With optB88-vdW, we obtain for monoclinic Nb3VC2Si2 (space group Pm, monoclinic) a unit-cell volume (8 atoms) of 109.2 Å³ and a volume per atom of 13.65 Å³. With HSE06 hybrid DFT, we obtain for hexagonal V4ZnAlC2 (space group P-6m2, hexagonal) a unit-cell volume of 93.54 Å³ and a number of atoms in the cell of 8. With r2SCAN meta-GGA, we obtain for YAlH6 (space group R-3m) a unit-cell volume (hexagonal axes) of 202.3 Å³ and a number of atoms in the cell of 24. Calculations on cubic Rb2AgInBr6 (space group Fm-3m, cubic) with PET-MAD-S 1.6 (machine-learned potential) yield a unit-cell volume of 1318 Å³ and a number of atoms in the cell of 40. With r2SCAN meta-GGA, we obtain for Ba3Ag3Zn (space group C2/m) a unit-cell volume (Z = 4) of 929.6 Å³. Calculations on orthorhombic TiTaGe2Si2 (space group F222, orthorhombic) with DFT (PBE) yield a unit-cell volume (24 atoms) of 368.7 Å³. Calculations on monoclinic NaUTeO6 (space group C2/m, monoclinic) with r2SCAN meta-GGA yield a unit-cell volume of 644.4 Å³ and a number of atoms in the cell of 36. With DFT (PBEsol), we obtain for defect chalcopyrite cadmium gallium selenide a unit-cell volume (14 atoms) of 353.5 Å³. With DFT (PBE), we obtain for GaAlN2 (space group P3m1) a unit-cell volume of 44.78 Å³ and a number of formula units Z of 1. Calculations on tetragonal MgWNi14 (space group P4/mmm, tetragonal) with r2SCAN meta-GGA yield a unit-cell volume (Z = 1) of 177.0 Å³. With MACE-MPA-0 (machine-learned potential), we obtain for ZrVN2 (space group P4/mmm) (remark: not the ground state) a unit-cell volume (4 atoms) of 43.04 Å³. With r2SCAN meta-GGA, we obtain for Ir2Zn5 (space group C2/c) a unit-cell volume of 392.0 Å³, a number of formula units Z of 4 and a volume per atom of 14.00 Å³.